r²SCAN gives Cu3OF5 (P-1) a shear modulus G of 36.2 GPa, an elastic modulus of 95.4 GPa, a transverse contraction ratio of 0.32, a volumetric mass density of 5.08 g/cm3, a bulk modulus B of 79.8 GPa and a universal elastic anisotropy (AU) of 1.6.
In experiments on Gd3CuGeS7 (P63), the density is 5.6055 g/cm³ (hexagonal, calculated from X-ray cell). r²SCAN predicts that Gd3CuGeS7 (P6_3) has a shear modulus G of 34.8 GPa, an elastic modulus of 89.3 GPa, a transverse contraction ratio of 0.28, a volumetric mass density of 5.53 g/cm3, a bulk modulus B of 67.2 GPa and a universal elastic anisotropy (AU) of 0.70.
r2SCAN+rVV10 predicts that Ag2IrF8 (C2/m) has a shear modulus G of 9.3 GPa, an elastic modulus of 25.7 GPa, a transverse contraction ratio of 0.39, a volumetric mass density of 6.04 g/cm3, a bulk modulus B of 34.1 GPa and a universal elastic anisotropy (AU) of 28.
r²SCAN gives MnIrS3 (R-3) a shear modulus G of 43.4 GPa, an elastic modulus of 114 GPa, a transverse contraction ratio of 0.32, a volumetric mass density of 6.55 g/cm3, a bulk modulus B of 101 GPa and a universal elastic anisotropy (AU) of 0.48.
r²SCAN gives Ca3In2Ga2 (C2/m) a shear modulus G of 27.9 GPa, an elastic modulus of 68.8 GPa, a transverse contraction ratio of 0.23, a volumetric mass density of 4.28 g/cm3, a bulk modulus B of 42.1 GPa and a universal elastic anisotropy (AU) of 0.68.
GGA-PBEsol predicts that Y3CS (C2/m) has a shear modulus G of 54 GPa and an elastic modulus of 133 GPa.
r2SCAN+rVV10 predicts that Rb2Nb2P2S11 (P2_1/m) has a shear modulus G of 7.1 GPa, an elastic modulus of 18.9 GPa, a transverse contraction ratio of 0.34, a volumetric mass density of 2.98 g/cm3, a bulk modulus B of 17.6 GPa and a universal elastic anisotropy (AU) of 4.7.
r2SCAN+U predicts that Mn3TeO8 (P1) has a shear modulus G of 85.3 GPa, an elastic modulus of 221 GPa, a transverse contraction ratio of 0.30, a volumetric mass density of 5.63 g/cm3, a bulk modulus B of 176 GPa and a universal elastic anisotropy (AU) of 0.78.